First-principles data

| formula | space group | method | result |
|---|---|---|---|
| ordered Ba0.2Sr0.4Ca0.4 | P4/mbm | r²SCAN | E above hull 57 meV atom⁻¹; atomization energy per atom 1.91 eV per atom; DOS at E_F 0.96 per eV per atom; band-structure Sommerfeld coefficient γ_band 2.26 mJ/(mol K²); crystallographic density D_x 2.40 g cm⁻³ |
| La2RhIn3 | Pmm2 | r²SCAN | E above hull 83 meV atom⁻¹; atomization energy per atom 4.09 eV per atom; DOS at E_F 0.70 per eV per atom; band-structure Sommerfeld coefficient γ_band 9.90 mJ/(mol K²); crystallographic density D_x 7.45 g cm⁻³ |
| NaCu4F8 | C2/m | r²SCAN+U | E above hull 108 meV atom⁻¹; DOS at E_F 0.95 per eV per atom; band-structure Sommerfeld coefficient γ_band 29.1 mJ/(mol K²); crystallographic density D_x 3.92 g cm⁻³ |
| Cu3Au6Zn2 | P-1 | r²SCAN | E above hull 24 meV atom⁻¹; atomization energy per atom 3.30 eV per atom; DOS at E_F 0.27 per eV per atom; band-structure Sommerfeld coefficient γ_band 7.2 mJ/(mol K²); crystallographic density D_x 14.85 g cm⁻³; DFT+SOC formation energy -0.110 eV per atom |
| Ti3NbNi12 | P4/mmm | r²SCAN | E above hull 58 meV atom⁻¹; atomization energy per atom 5.13 eV per atom; DOS at E_F 0.69 per eV per atom; band-structure Sommerfeld coefficient γ_band 25.9 mJ/(mol K²); crystallographic density D_x 8.43 g cm⁻³ |
| VCoAs | P-62m | r²SCAN | E above hull 28 meV atom⁻¹; atomization energy per atom 4.51 eV per atom; DOS at E_F 0.55 per eV per atom; band-structure Sommerfeld coefficient γ_band 3.87 mJ/(mol K²); crystallographic density D_x 7.88 g cm⁻³ |
| TiVWIr | F-43m | r²SCAN | E above hull 86 meV atom⁻¹; atomization energy per atom 6.59 eV per atom; DOS at E_F 0.21 per eV per atom; band-structure Sommerfeld coefficient γ_band 2.00 mJ/(mol K²); crystallographic density D_x 13.59 g cm⁻³; DFT+SOC formation energy -0.474 eV per atom |
| LaPd2Bi | P63/mmc | r²SCAN | E above hull 85 meV atom⁻¹; atomization energy per atom 4.40 eV per atom; DOS at E_F 0.44 per eV per atom; band-structure Sommerfeld coefficient γ_band 4.16 mJ/(mol K²); crystallographic density D_x 10.13 g cm⁻³; DFT+SOC formation energy -0.770 eV per atom |
| MnFe2Co3Sn6 | P2/m | r²SCAN | E above hull 159 meV atom⁻¹; atomization energy per atom 3.81 eV per atom; DOS at E_F 0.40 per eV per atom; band-structure Sommerfeld coefficient γ_band 11.2 mJ/(mol K²); crystallographic density D_x 8.09 g cm⁻³; DFT+SOC formation energy 0.045 eV per atom |
| CaSc3In4 | R-3m | r²SCAN | E above hull 76 meV atom⁻¹; atomization energy per atom 3.46 eV per atom; DOS at E_F 0.66 per eV per atom; band-structure Sommerfeld coefficient γ_band 12.40 mJ/(mol K²); crystallographic density D_x 5.57 g cm⁻³ |
| NiPdZn2 | P4/mmm | r²SCAN | E above hull 37 meV atom⁻¹; atomization energy per atom 3.31 eV per atom; DOS at E_F 0.27 per eV per atom; band-structure Sommerfeld coefficient γ_band 2.52 mJ/(mol K²); crystallographic density D_x 9.57 g cm⁻³ |
| SrCu4In2 | I4/mcm | r²SCAN | E above hull 79 meV atom⁻¹; atomization energy per atom 3.35 eV per atom; DOS at E_F 0.45 per eV per atom; band-structure Sommerfeld coefficient γ_band 7.35 mJ/(mol K²); crystallographic density D_x 7.31 g cm⁻³ |
| Sr2Au6Ge3 | P-62m | r²SCAN | E above hull 23 meV atom⁻¹; atomization energy per atom 3.73 eV per atom; DOS at E_F 0.42 per eV per atom; band-structure Sommerfeld coefficient γ_band 10.9 mJ/(mol K²); crystallographic density D_x 10.91 g cm⁻³; DFT+SOC formation energy -0.485 eV per atom |
| Ac2Pt3GaSi4 | P-4m2 | r²SCAN | E above hull 0.0 meV atom⁻¹; atomization energy per atom 5.56 eV per atom; DOS at E_F 0.32 per eV per atom; band-structure Sommerfeld coefficient γ_band 7.6 mJ/(mol K²); crystallographic density D_x 10.5 g cm⁻³; DFT+SOC formation energy -0.993 eV per atom |
| La3AgIn3Ge2 | P-62m | r²SCAN | E above hull 14 meV atom⁻¹; atomization energy per atom 4.00 eV per atom; DOS at E_F 0.56 per eV per atom; band-structure Sommerfeld coefficient γ_band 11.97 mJ/(mol K²); crystallographic density D_x 7.31 g cm⁻³ |
| V4WFe5 | P4/mmm | r²SCAN | E above hull 120 meV atom⁻¹; atomization energy per atom 4.99 eV per atom; DOS at E_F 0.74 per eV per atom; band-structure Sommerfeld coefficient γ_band 17.5 mJ/(mol K²); crystallographic density D_x 8.61 g cm⁻³; DFT+SOC formation energy 0.006 eV per atom |